Calculations on the B–N antisite pair in h-BN in P6_3/mmc (charge: 0) with r2SCAN+rVV10 yield an energy to exchange two nearby atoms of 8.18 eV. With r²SCAN, we obtain for the In–Pt antisite pair in orthorhombic Sr3Pt2In2 in Pbcm (charge: 0) an energy to exchange two nearby atoms of 0.69 eV. With r²SCAN, we obtain for the K–Li antisite pair in orthorhombic KLi2As in Pmmn (charge: 0) (remark: ends as another defect, in which an exchanged atom lies far from the site that it was given) an energy to exchange two nearby atoms of 1.27 eV. With r2SCAN+rVV10, we obtain for the S–Ti antisite pair in monoclinic TiS3 in P2_1/m (charge: 0) (remark: ends as another defect, in which an exchanged atom lies far from the site that it was given) an energy to exchange two nearby atoms of 4.62 eV.